r2SCAN run on rhombohedral Ba₇In(BO₃)₆ (R3̄) finished: 5p-projected electron count per Ba site in the occupied bands = 5.9, mean energy of the filled barium 5p states measured from the Fermi level = -10.50 eV, 5s-projected electron count per In site in the occupied bands = 0.6, mean energy of the filled indium 5s states measured from the Fermi level = -6.02 eV, 5p-projected electron count per In site in the occupied bands = 0.8, mean energy of the filled indium 5p states measured from the Fermi level = -4.43 eV
r2SCAN with HSE06 band edges run on La₃Ni/a-SiO₂ interface (remark: a learned potential made the glass; doubtful) finished: p-type barrier height = 6.121 eV